According to r2SCAN, a neutral Hf vacancy in BaHfN2 (space group P4/nmm) (Hf-rich) has an unrelaxed defect formation energy of 12.23 eV and a change in total magnetization of 2 Bohr magnetons.

According to r2SCAN, a neutral vacant Y site (VY) in YCu₄Al₈ (space group I4/mmm, #139) (Y-rich growth conditions) has an unrelaxed defect formation energy of 2.79 eV and a change in total magnetization of 0.0 Bohr magnetons.

According to r2SCAN, a neutral K vacancy in K(IF5)2(HF2) (space group I4/mcm) (K-rich) has an unrelaxed defect formation energy of 7.55 eV and a change in total magnetization of 1 Bohr magnetons.

According to r2SCAN, a neutral vacant Al site (VAl) in Zr₃Al₄C₆ (space group R-3m, #166) (Al-rich growth conditions, 6c site at fractional coordinates (0, 0, 0.23)) has an unrelaxed defect formation energy of 7.00 eV and a change in total magnetization of 0.0 Bohr magnetons.

According to r2SCAN, a neutral vacant Se site (VSe) in La₂CuMnSe₅ (space group Cmc2₁, #36) (4a site (0, 0.05, 0.64), Se-rich conditions) has an unrelaxed defect formation energy of 1.91 eV and a change in total magnetization of 1.6 Bohr magnetons.

At the r2SCAN level, a neutral vacant C site (VC) in AlSiCN (space group P3m1, #156) (C-rich growth conditions) shows an unrelaxed defect formation energy of 5.63 eV.

At the r2SCAN level, a neutral vacant O site (VO) in Y₇ScO₁₂ (space group C2/c, #15) (8f site at (0.13, 0.36, 0.03), O-rich conditions) shows an unrelaxed defect formation energy of 7.05 eV and a change in total magnetization of 0.0 Bohr magnetons.

At the r2SCAN level, a neutral vacant Ge site (VGe) in Ti₅Ge₃ (space group P6₃/mcm, #193) (Ge-rich growth conditions) shows an unrelaxed defect formation energy of 4.15 eV.